Compound & Space group & Case & Functional & Calculated electronic band gap [eV] \\
\hline
lithium uranium plutonium sulfide Li$_3$UPu$_2$S$_6$ & C2/m, monoclinic & - & HSE & 0.46 \\
ordered In$_{0.25}$Al$_{0.75}$Sb & P3m1, trigonal & +3% biaxial strain parallel to (11-20) & PBE0 & 1.56 \\